When Fe₂Rh₅Ir [I4/mmm] is calculated with r2SCAN, the density of electronic states at ε_F is 0.88 per eV per atom.
We ran r2SCAN on Ba₃RhGa₃ [C2/m] and found that its density of electronic states at ε_F is 0.64 per eV per atom.